Calculated properties

Q: What does PBEsol give for Ta3B4 (Immm, No. 71) ([100], [001] shear strain component = +3%)?
A: The electronic DOS in a window of about ±0.2 eV centered on the Fermi energy is 0.258 states/eV per atom, the elastic strain energy is 6.135 meV per atom and the shear stress σs is 6.376 GPa.

Q: What does HSE03 give for AuAg4Al (Cmmm, No. 65)?
A: The electronic DOS in a window of about ±0.2 eV centered on the Fermi energy is 0.242 states/eV per atom.

Q: What does LDA (VWN) give for NaAc2FeSe6 (Fm-3m, No. 225)?
A: The electronic DOS in a window of about ±0.2 eV centered on the Fermi energy is 0.826 states/eV per atom, the spin polarisation of the electronic states near the Fermi level is -43.63 % and the largest atomic spin magnetic moment is 1.864 Bohr magnetons.

Q: What does HSE06 give for Ti4W5 (P-3m1, No. 164) (+2% biaxial strain in (10-10), no Poisson relaxation)?
A: The electronic DOS in a window of about ±0.2 eV centered on the Fermi energy is 0.919 states/eV per atom, the elastic strain energy is 17.15 meV per atom and the mean in-plane stress (negative in compression) is 8.218 GPa.

Q: What does WC give for GaBPAs (R3m, No. 160)?
A: The electronic DOS in a window of about ±0.2 eV centered on the Fermi energy is 0.051 states/eV per atom.

Task: estimate the vdW-DF3-opt1 result for eta-AuSn4 (Ccce, No. 68) ([010], [001] shear strain component = +4.5%).
Answer: electronic DOS in a window of about ±0.2 eV centered on the Fermi energy 0.456 states/eV per atom

Q: What does LDA give for TiPd5Si (P4/mmm, No. 123)?
A: The electronic DOS in a window of about ±0.2 eV centered on the Fermi energy is 0.468 states/eV per atom.

Task: estimate the PBEsol result for the (100) face of Lu2Ni2In (P4/mbm, No. 127) (film 10.8 angstroms in thickness) (remark: doubtful).
Answer: electronic DOS in a window of about ±0.2 eV centered on the Fermi energy 0.663 states/eV per atom